DFT results

Formula & Symmetry & Theory & Result \\
\hline
trigonal CoGeRuO$_{6}$ & P-31c, trigonal & r2SCAN+U & magnetisation μ$_{0M}$ 0.13 T; spin polarization ratio at the Fermi level -100 % \\
Pt9Ag3B5 & P-62m & DFT (r2SCAN) & shortest Pt–B bond length 2.24 Å; shortest Pt–Ag bond length 2.74 Å \\